Q: What does r²SCAN+U give for Fe8SiO3(PO4)(P2O7)3 (P1)?
A: The volume of the conventional unit cell (44 atoms) is 488.4 Å³.

Task: estimate the r²SCAN result for Ta4MoC5 (R-3m).
Answer: volume of the conventional unit cell (hexagonal axes) 330.1 Å³ and number of formula units Z 3

Q: What does r²SCAN give for orthorhombic Sr2Zn2BiAsF2 (Imma)?
A: The volume of the conventional unit cell (32 atoms) is 673.6 Å³ and the volume per atom is 21.05 Å³.

Q: What does LDA give for monoclinic SrSn2TeS2 (C2)?
A: The volume of the conventional unit cell is 325.6 Å³ and the number of formula units Z is 2.

Q: What does r²SCAN give for tetragonal YCd2Sn (P4/mmm)?
A: The volume of the conventional unit cell is 95.04 Å³ and the number of formula units Z is 1.

Task: estimate the PBEsol result for triclinic Cs3La3Te2S4 (P1).
Answer: volume of the conventional unit cell 423.8 Å³, number of formula units Z 1 and volume per atom 35.31 Å³

Task: estimate the r²SCAN result for triclinic BeB9O13(OH)3 (P1).
Answer: volume of the conventional unit cell 204.2 Å³ and number of atoms in the cell 29

Task: estimate the PBE result for tetragonal Ga2TeSe (P42/mcm).
Answer: volume of the conventional unit cell 421.0 Å³, number of atoms in the cell 16 and volume per atom 26.31 Å³

Task: estimate the r²SCAN+rVV10 result for monoclinic SrPd3Bi2 (C2/m).
Answer: volume of the conventional unit cell (Z = 4) 537.8 Å³

Task: estimate the r²SCAN result for tetragonal cerium fluorosulfide (CeSF) (P4/nmm).
Answer: volume of the conventional unit cell 111.0 Å³ and number of formula units Z 2

Q: What does LDA give for tetragonal CsNa2SbSe4 (I-42m)?
A: The volume of the conventional unit cell is 496.5 Å³ and the number of atoms in the cell is 16.

Task: estimate the PBEsol result for cubic TiAuNiGa (F-43m).
Answer: volume of the conventional unit cell 229.7 Å³, number of formula units Z 4 and volume per atom 14.36 Å³

Q: What does r²SCAN give for hexagonal YSn3N4 (P63/mmc)?
A: The volume of the conventional unit cell (Z = 2) is 232.8 Å³.

Task: estimate the PBEsol result for hexagonal MoRu3 (P-6m2).
Answer: volume of the conventional unit cell 55.29 Å³ and number of atoms in the cell 4

Q: What does r²SCAN+rVV10 give for trigonal WMoSeTe2S (P3m1)?
A: The volume of the conventional unit cell (6 atoms) is 133.6 Å³.

Q: What does r²SCAN+SOC give for monoclinic BaAgCuSeS (C2/m)?
A: The volume of the conventional unit cell is 466.3 Å³ and the number of atoms in the cell is 20.